First-principles data

Task: estimate the r²SCAN result for BaLu2O4 (space group Fd-3m).
Answer: lowest optical phonon frequency at Γ (imaginary shown as negative) 85.36 cm^-1, average ε_∞ 3.778, n_∞ (orientational average) 1.944 and birefringence Δn (n_e − n_o) 0.000